Computed values

r2SCAN+rVV10 predicts that Sr$_3$Si$_2$P$_4$ in C2/c (T = 300 K) has a median free path (heat carriers) of 59 nm, a median speed (heat carriers) of 2.8 km/s and a median lifetime (heat carriers) of 18 ps.
r2SCAN+rVV10 predicts that Al$_4$Sb$_3$As in P$\bar{4}$3m (T = 600 K) has a median free path (heat carriers) of 200 nm, a median speed (heat carriers) of 2.4 km/s and a median lifetime (heat carriers) of 72 ps.
r2SCAN+rVV10 predicts that Ba$_3$CeZrS$_6$ in R$\bar{3}$c (T = 300 K) has a median free path (heat carriers) of 34 nm, a median speed (heat carriers) of 2.4 km/s and a median lifetime (heat carriers) of 13 ps.
r2SCAN+U predicts that alpha-cobalt(II) pyrophosphate in P2$_1$/c (T = 600 K) has a median free path (heat carriers) of 12 nm, a median speed (heat carriers) of 3.2 km/s and a median lifetime (heat carriers) of 3.0 ps.